Al1 K2 O46 Sc1 Si15 V8 in P1, triclinic | r²SCAN+U+rVV10 (remark: the magnetic order is undecided) | net moment per formula unit 4.00 μB
clinopyroxene MgGeO3 in C2/c | hybrid DFT (HSE06) | total magnetic moment 0.00 μB per formula unit